Computed values

Calculations on trigonal Ni$_2$PbCl$_6$ (P-31m, trigonal) with DFT-r2SCAN yield a mass per unit volume of 4.237 g/cm3, an average distance from each atom to its closest neighbor of 2.455 Å, a length of lattice vector a of 6.250 Å, a c-axis length of 6.226 Å and a mean distance between the nickel site and the 6 closest atoms of 2.399 Å. With HSE06+BSE, we obtain for monoclinic NaClF$_2$ (C2/m, monoclinic) an E$_b$ (lowest direct exciton) of 3.925 eV. With r²SCAN+SOC, we obtain for a $\mathrm{Ta_{Nb}}$ center (site 8 of 8) in orthorhombic Nb$_8$As$_3$P$_5$ (Pmm2, orthorhombic) (12.5% Ta substitution) an electronic DOS in a window of about ±0.4 eV centered on the Fermi energy of 0.236 states/eV per atom. Calculations on RbAg₂AsS₄(0 1 1) surface (I222) with DFT-r2SCAN yield a surface energy σ of 0.21 J/m². With DFT-r2SCAN, we obtain for orthorhombic PtRhMg (Imma, orthorhombic) a DOS at the Fermi level of 0.48 per eV per atom. With r²SCAN shifted to the HSE06 gap, we obtain for monoclinic TiLa$_2$CaO$_6$ (P2$_1$/c, monoclinic) a refractive index n for 589 nm light polarised at 47° to the c axis of 2.10, a refractive index n$_b$ at 589 nm of 2.13 and a n(589 nm) at 13° from the a axis of 2.15. With r²SCAN+U, we obtain for orthorhombic V$_3$K$_5$F$_{14}$ (Cccm, orthorhombic) a shear modulus of elasticity of 19.6 GPa, a modulus of elasticity in tension of 49.6 GPa, a Poisson's ratio of 0.26, a mass per unit volume of 3.03 g/cm3, an incompressibility K of 34.4 GPa and a universal elastic anisotropy index of 0.38. Calculations on rhombohedral Na$_3$VO$_4$·3H$_2$O (R3, rhombohedral) with DFT-r2SCAN yield a hole effective mass in the ab plane of 11 m0 and a hole effective mass along the c axis of 16 m0. With r²SCAN with HSE06 band edges, we obtain for a La$_2$Sb/3C-SiC(001) Schottky contact (remark: this method failed its lab check) a Φ$_{Bn}$ of 0.34 eV and a Φ$_{Bp}$ of 1.88 eV. Calculations on orthorhombic Al$_7$Cu$_5$Ca (Imm2, orthorhombic) with DFT-r2SCAN yield a ⟨V$_{Bader}$⟩(Ca) of 12.9 Å³, a ⟨V$_{Bader}$⟩(Cu) of 17.9 Å³ and a ⟨V$_{Bader}$⟩(Al) of 12.7 Å³. With DFT-HSE06, we obtain for tetragonal Bi$_3$GaMn$_2$ (P-4m2, tetragonal) a magnetic moment per atom of 1.34 μB/atom. Calculations on electrons in YPtSb (F-43m) with HSE06 with spin–orbit coupling yield a maximum PF/τ at 300 K of 24 ×10¹⁰ W/(m K² s), a maximum PF/τ at 600 K of 66 ×10¹⁰ W/(m K² s) and a maximum PF/τ at 900 K of 120 ×10¹⁰ W/(m K² s).